Calculated properties

formula & space group & method & remark & result \\
\hline
ordered Hf$_{0.5}$Ti$_{0.5}$O$_{2}$ & I4$_{1}$md, no. 109 & r2SCAN & - & conventional cell volume (24 atoms) 274.2 Å³ \\
Mg$_{7}$Si$_{2}$B$_{10}$ & P-6m2, no. 187 & r2SCAN & - & conventional cell volume (Z = 1) 213.6 Å³; volume per atom 11.24 Å³ \\
LiMn3C & Pm-3m & SevenNet-l3i5 (machine-learned potential) & - & conventional cell volume 59.73 Å³; number of formula units Z 1; volume per atom 11.95 Å³ \\
Pb$_{3}$CdRu$_{4}$O$_{14}$ & C2, no. 5 & r2SCAN & - & conventional cell volume (44 atoms) 552.6 Å³ \\
fluorite-type PbO$_{2}$ & - & r²SCAN+D3(BJ) & - & conventional cell volume (Z = 4) 150.1 Å³ \\
Sn$_{4}$C$_{3}$Ge & P3m1, no. 156 & rev-vdW-DF2 & - & conventional cell volume (Z = 1) 152.1 Å³ \\
Ba6SbAsCl2Br4 & I4/mmm & PET-MAD-S 1.6 (machine-learned potential) & - & conventional cell volume 1172 Å³; number of atoms in the cell 28; volume per atom 41.86 Å³ \\
Pb$_{2}$SnSe$_{2}$Te & P-3m1, no. 164 & rev-vdW-DF2 & - & conventional cell volume 189.6 Å³; number of atoms in the cell 6; volume per atom 31.60 Å³ \\
Na$_{2}$GeSe$_{3}$ & P2$_{1}$/c, no. 14 & r²SCAN+rVV10 & - & conventional cell volume 621.4 Å³; number of formula units Z 4; volume per atom 25.89 Å³ \\
Pt2Se3S & P-3m1 & HSE06+D3 & - & conventional cell volume 223.8 Å³; number of formula units Z 2 \\
In$_{6}$GaAlP$_{8}$ & R3m, no. 160 & r2SCAN & - & conventional cell volume (hexagonal axes) 1170 Å³; number of formula units Z 3 \\
Al$_{4}$As$_{3}$Sb & R3m, no. 160 & PBE & - & conventional cell volume (hexagonal axes) 603.5 Å³; number of formula units Z 3 \\
GeSc$_{2}$Se$_{2}$Te$_{2}$ & I-4m2, no. 119 & PBE & - & conventional cell volume 376.0 Å³; number of formula units Z 2 \\
TaSbO4 & Pnna & HSE06 & - & conventional cell volume (24 atoms) 328.6 Å³ \\
ordered Au$_{3}$Ga$_{0.5}$Al$_{0.5}$F$_{6}$ & R-3m, no. 166 & SevenNet-l3i5 (machine-learned potential) & doubtful: it relaxed to a cell whose proportions differ from the given one's by over 8% & conventional cell volume (hexagonal axes, 60 atoms) 948.1 Å³ \\
W3TaGe2Si6 & C2/m & PBE & - & conventional cell volume 344.9 Å³; number of formula units Z 2 \\